Computed values

formula  symmetry  system  functional  remark  result
Ca₂CrSbO₆  P2₁/m  at 600 K  r²SCAN+U  -  phonon frequency below which 50% of the heat is carried for a grain size of 100 nm 94 cm⁻¹; phonon frequency below which 90% of the heat is carried for a grain size of 100 nm 326 cm⁻¹
Zr₄Pt₂O  I4/mmm  -  r2SCAN  -  bare conduction-electron plasma energy E_p 2.29 eV; lowest bare plasma energy over all polarisations 1.55 eV; lowest plasmon energy 13.58 eV; solar absorptivity of the opaque material 46 %; luminous transmittance of a 10 nm thick film 24 %; width of the hyperbolic region 0.00 eV
MnOCl  P21/m  -  r²SCAN+U+rVV10 shifted to the HSE06 gap  -  calculated energy difference ΔE (absorption onset minus band gap) 0.18 eV; direct absorption edge (α = 10 μm⁻¹) 2.92 eV; optical absorption coefficient for vertical transitions at a wavelength of 589 nm 0.00 per μm; ideal solar cell efficiency for a 0.5 μm thick absorber with direct absorption only 14.1 %
La₂Pd₃Zn  Fmmm  -  r2SCAN  -  average QTAIM atomic volume of La 22.1 Å3; average QTAIM atomic volume of Pd 24.4 Å3; average QTAIM atomic volume of Zn 17.6 Å3
Hf₂RuN₃  I4/mmm  -  PBEsol+DMFT  -  largest local d moment surviving at long times in the paramagnet 0.109 μ_B; largest instantaneous d-shell magnetic moment 1.321 μ_B; mass enhancement factor 1.134
LaAuZnAs2  P3m1  -  HSE06  -  ΔH_f -0.83 eV atom⁻¹
Al(SO₄)F  C2/c  -  r2SCAN  -  Frohlich constant for electrons 2.17; polaron binding energy E_pol (electron) 200 meV; polaron effective mass m*_p (electron) 0.82 m_0; Fröhlich polaron coupling constant for holes 5.58; mean longitudinal optical phonon energy 90 meV
ScZr3Ir2  Pmc21  -  r2SCAN  -  main component V_zz of the EFG tensor at Sc -1.44 ×10²¹ V/m²; asymmetry parameter of the electric field gradient at Sc 0.35; Sc quadrupolar coupling constant C_Q (absolute value) 7.66 MHz; max. NQR freq. (Sc) 1.62 MHz
BaIrSbO₆  P312  -  r2SCAN  -  net spin moment 0.22 Bohr magnetons per atom
Zn₃GaO₄  I-42m  -  LDA  -  density of states N(E) averaged over approximately E_F ± 0.2 eV 0.102 states/eV per atom
CdMg₅SSe₅  P3m1  -  PET-MAD-S 1.6 (machine-learned potential)  without LO-TO splitting  highest optical phonon frequency at Γ 370 cm⁻¹
Ag₂CuSnTe₄(100)  I-42m  15.3 Å film  HSE06  -  calculated band-gap energy 0.00 eV
KMgBO₃  C2/c  -  PBEsol  -  Debye temperature (elastic) 547.9 K
Al₇Sn₃  C2/m  -  r2SCAN  -  ΔH_f 0.25 eV atom⁻¹
MnRuO4  I41md  at 600 K  r²SCAN+U  -  median mean free path of heat carriers 26 nm; median speed of heat-carrying phonons 4.0 km s⁻¹; median τ of heat-carrying phonons 6.0 ps
Mg₂AgAl  P6₃/mmc  -  r2SCAN  -  ΔH_f -0.08 eV atom⁻¹